First-principles data

CaMnRhSi2 in I-4m2 by DFT (r2SCAN) => electrons per atom (filled shells, Mn 3d) 5.8, band centre from the Fermi level (filled shells, Mn 3d) -2.80 eV, electrons per atom (filled shells, Rh 4d) 8.5, band centre from the Fermi level (filled shells, Rh 4d) -3.22 eV, electrons per atom (filled shells, Si 3p) 3.2, band centre from the Fermi level (filled shells, Si 3p) -3.36 eV